Simulation summary

Compound; Space group; System; Method; Charge-state +1 formation energy (E_F at the VB maximum) [eV]; Charge-state 0 formation energy (E_F at the VB maximum) [eV]; Charge-state -1 formation energy (E_F at the VB maximum) [eV]
Y6SeO12; R-3; interstitial H, in equilibrium with the phases into which the crystal would decompose; r²SCAN with HSE06 band edges; -0.93; 1.96; 4.04